Crystal, Symmetry, Theory, Remark, Result
tetragonal Nb₃Si, I-4, r2SCAN+SOC, -, cell volume 545.3 Å³; number of formula units Z 8; volume per atom 17.04 Å³
triclinic FeTeCl₇, P1, PET-OMat-S+D3(BJ) (machine-learned potential), -, unit cell volume 508.7 Å³; number of atoms in the cell 18
tetragonal FePdPtCu, I-4m2, DFT (r2SCAN), -, unit cell volume (8 atoms) 108.6 Å³; volume per atom 13.58 Å³
Cd2SSe, R-3m, DFT (PBEsol), -, "conventional cell volume (hexagonal axes, 12 atoms) 252.5 Å³; volume per atom 21.04 Å³"
Sc3ZnAlIn, I4/mmm, PET-MAD-S 1.6 (machine-learned potential), -, cell volume (24 atoms) 483.0 Å³
trigonal Se, P3221, MACE-MPA-0+D3(BJ) (machine-learned potential), doubtful: it relaxed to a cell whose proportions differ from the given one's by over 8%, conventional cell volume 86.16 Å³; number of atoms in the cell 3; volume per atom 28.72 Å³
K2Rh3S6, P-31m, DFT (r2SCAN), -, unit cell volume 239.0 Å³; number of atoms in the cell 11; volume per atom 21.73 Å³
tetragonal KMnAs, P4/nmm, DFT (PBEsol), -, unit cell volume 139.7 Å³; number of atoms in the cell 6; volume per atom 23.28 Å³
LuTi2S4I, P4/mmm, DFT (PBEsol), -, cell volume V 194.0 Å³; number of atoms in the cell 8; volume per atom 24.25 Å³
rhombohedral manganese hexafluorozirconate, R-3, DFT (r2SCAN), -, "unit cell volume (hexagonal axes, 24 atoms) 374.8 Å³; volume per atom 15.62 Å³"
CaInP, P4/nmm, r2SCAN+rVV10, -, volume of the unit cell 152.3 Å³; number of formula units Z 2
trigonal Ta₅NbS₆, P-31m, DFT (PBEsol), -, unit cell volume 179.7 Å³; number of atoms in the cell 12
Rb2NaCrF6, Fm-3m, hybrid DFT (HSE06), -, conventional cell volume 609.2 Å³; number of atoms in the cell 40
rhombohedral RbCuCl₂, R-3m, r2SCAN+rVV10, -, "volume of the unit cell (hexagonal axes, 12 atoms) 465.5 Å³"
ScSb, P4/mmm, PET-OMat-S (machine-learned potential), -, unit cell volume 47.21 Å³; number of atoms in the cell 2; volume per atom 23.60 Å³
As2Se3, Pnma, rVV10, -, unit cell volume 515.1 Å³; number of formula units Z 4
orthorhombic Cd₃Hg₂Te₅, Imm2, Stillinger-Weber (force field), -, unit cell volume 677.4 Å³; number of atoms in the cell 20
rhombohedral Hg₃ZrF₆, R-3, rev-vdW-DF2, -, "unit cell volume (hexagonal axes, Z = 3) 551.1 Å³; volume per atom 18.37 Å³"
Hg6SeTe5, Cmmm, DFT (r2SCAN), -, unit cell volume (24 atoms) 662.7 Å³
α-cristobalite germanium(IV) oxide, -, DFT (r2SCAN), -, unit-cell volume 176.6 Å³; number of formula units Z 4
monoclinic RbAcRhO₃, C2/m, DFT (r2SCAN), -, conventional cell volume (Z = 4) 424.1 Å³; volume per atom 17.67 Å³
Rb2NaCrO4, P21, r2SCAN+U, -, cell volume (16 atoms) 278.9 Å³
tetragonal CaPd₂GeSi, I4mm, DFT (r2SCAN), -, cell volume V (Z = 2) 179.9 Å³
orthorhombic aluminium trifluoride, Cmmm, DFT (r2SCAN), -, unit-cell volume 198.7 Å³; number of formula units Z 4
orthorhombic Cd₂SrS₃, Immm, r2SCAN+rVV10, -, unit cell volume (Z = 2) 267.9 Å³
fluorite-type SnO2, Fm-3m, revPBE, -, cell volume 137.1 Å³; number of atoms in the cell 12; volume per atom 11.43 Å³
monoclinic Ba₂LaSbO₆, C2/m, DFT (r2SCAN), -, conventional cell volume (Z = 2) 323.2 Å³
rhombohedral SrGa₂AsPO₇, R3, DFT (r2SCAN), -, unit cell volume (hexagonal axes) 574.9 Å³; number of atoms in the cell 36
monoclinic Mg₂Zn, C2/m, DFT (PBEsol), -, conventional cell volume 230.9 Å³; number of atoms in the cell 12; volume per atom 19.24 Å³
Zr4SnSe6Te4, P3m1, r2SCAN+rVV10, -, unit cell volume 422.2 Å³; number of atoms in the cell 15
cubic RhAsTe, P2₁3, r2SCAN+D3(BJ)+SOC, -, volume of the unit cell 235.1 Å³; number of formula units Z 4
rhombohedral PbSnSe₂, R-3m, DFT (r2SCAN), -, "volume of the unit cell (hexagonal axes, 12 atoms) 340.5 Å³"